Q: What does r²SCAN+rVV10 give for Cd2Br3F (space group C2/m)?
A: The unit cell volume (24 atoms) is 673.0 Å³.

Task: estimate the rev-vdW-DF2 result for NbP6O12 (space group R-3).
Answer: unit cell volume (hexagonal axes) 822.1 Å³ and number of formula units Z 3